Simulation summary

Compound & Symmetry & Method & Bandwidth of hyperbolic dispersion [eV] & Interband ε2 averaged over 800–2500 nm \\
\hline
CuIn4PdSr2 & Amm2 & r2SCAN & 0.00 & 33 \\
AlGa2La & Ama2 & r2SCAN & 0.00 & 40 \\
Ge6PtY2 & Amm2 & r2SCAN & 0.00 & 41 \\
Ca2NiZn & Amm2 & r2SCAN & 0.00 & 29 \\
YScMg2Pd4 & R-3m & r2SCAN & 0.00 & 18 \\
Ag6Ga3Sr2 & R-3c & r2SCAN & 0.00 & 48 \\
WAs2 & Cmc21 & r2SCAN & 0.00 & 19 \\
BaTe2Y & R3m & r2SCAN+rVV10 & 0.12 & 8.6 \\